Task: estimate the r2SCAN+rVV10 result for 4H SiC (0001)A/ZrS2 (0001).
Answer: work of separation 1.67 J/m², shortest distance across 1.77 Å and interface dipole -0.63 eV

Q: What does r2SCAN+rVV10 give for Hf (0001)/PtGe (101), lattice match 2?
A: The work of separation is 4.16 J/m², the shortest distance across is 2.58 Å and the contact potential is -0.321 eV.

Q: What does r2SCAN+rVV10 give for CoGa (110)/MgO (100), lattice match 2 (remark: this method failed a lab check: work of separation)?
A: The work of separation is 0.602 J/m².

Task: estimate the r2SCAN+rVV10 result for t-HfO2 (001)/RuIn3 (001).
Answer: work of separation 0.51 J/m², shortest distance across 2.31 Å and interface dipole 0.05 eV

Q: What does r2SCAN+rVV10 give for I4/mmm VNi3(101) on Pnma CuSbS2(001) (remark: this method failed a lab check: work of separation)?
A: The work of separation is 3.12 J/m².

Task: estimate the r2SCAN+rVV10 result for HoAs (100)/Cu2CdSiSe4 (010) (remark: this method failed a lab check: work of separation).
Answer: work of separation 0.56 J/m²

Q: What does r2SCAN+rVV10 give for Si3Ge (110) [diamond structure (100)]/Ge (100), lattice match 2?
A: The work of separation is 2.75 J/m², the shortest distance across is 2.41 Å and the interface dipole is 0.03 eV.

Task: estimate the r2SCAN+rVV10 result for NdMg2 (110)/Li3P (10-11) (remark: this method failed a lab check: work of separation).
Answer: work of separation 1.27 J/m²

Task: estimate the r2SCAN+rVV10 result for Sc2O3 (100)/HfO2 (001) (Pbca).
Answer: work of separation 1.90 J/m², shortest distance across 2.01 Å and interface dipole -0.681 eV

Q: What does r2SCAN+rVV10 give for CoGa (110)/hexagonal CdSe (11-20) (remark: this method failed a lab check: work of separation)?
A: The work of separation is 1.09 J/m².

Q: What does r2SCAN+rVV10 give for F-43m ZnSe(110) on P-4m2 CdZnTe2(100) [zincblende (110)]?
A: The work of separation is 0.169 J/m², the shortest distance across is 3.58 Å and the interface dipole is -0.0342 eV.

Q: What does r2SCAN+rVV10 give for TbAs (100)/SnF3 (100) (remark: this method failed a lab check: work of separation)?
A: The work of separation is 0.811 J/m².

Q: What does r2SCAN+rVV10 give for B6P (01-12)/Ba2TiO4 (010)?
A: The work of separation is 1.03 J/m², the shortest distance across is 1.40 Å and the interface dipole is 2.18 eV.

Task: estimate the r2SCAN+rVV10 result for Sn-ended Zr2SnC (0001) covered by K (110).
Answer: work of separation 1.27 J/m², work of adhesion (at most twice the metal's surface energy) 0.265 J/m², contact angle 0 degrees and spacing 2.85 Å

Task: estimate the r2SCAN+rVV10 result for PtSe2 (0001)/Nb3Te4 (11-20).
Answer: work of separation 0.265 J/m², shortest distance across 2.65 Å and contact potential 0.426 eV

Q: What does r2SCAN+rVV10 give for tetragonal YSi2 (001)/YPtSb (110) (remark: this method failed a lab check: work of separation)?
A: The work of separation is 1.87 J/m².

Q: What does r2SCAN+rVV10 give for ScAlN2 (110) [wurtzite (10-10)]/SrTiO3 (110)?
A: The work of separation is 1.46 J/m², the shortest distance across is 1.78 Å and the interface dipole is -0.26 eV.

Task: estimate the r2SCAN+rVV10 result for W2B (101)/AlN (11-20) (remark: this method failed a lab check: work of separation).
Answer: work of separation 2.55 J/m²

Q: What does r2SCAN+rVV10 give for rhombohedral GeTe (11-20)/Y2O3 (110)?
A: The work of separation is 0.79 J/m², the shortest distance across is 1.84 Å and the interface dipole is 1.96 eV.

Task: estimate the r2SCAN+rVV10 result for MgPd (110)/Zr2Ni (211).
Answer: work of separation 2.97 J/m², shortest distance across 2.53 Å and contact potential 0.17 eV

Task: estimate the r2SCAN+rVV10 result for RbAu (100)/TiO2 (100) (P4_2/mnm).
Answer: work of separation 0.688 J/m² and shortest distance across 2.72 Å

Q: What does r2SCAN+rVV10 give for Fm-3m CaO(100) on P-3m1 BaMg2Sb2(0001)?
A: The work of separation is 0.774 J/m², the shortest distance across is 2.02 Å and the interface dipole is -1.63 eV.

Q: What does r2SCAN+rVV10 give for R-3c Cr2O3(0001) on P63/mmc MoS2(0001)?
A: The work of separation is 0.610 J/m², the shortest distance across is 2.56 Å and the interface dipole is -0.448 eV.

Q: What does r2SCAN+rVV10 give for CoSi2 (110)/ZnAs2 (100) (remark: this method failed a lab check: work of separation)?
A: The work of separation is 1.25 J/m².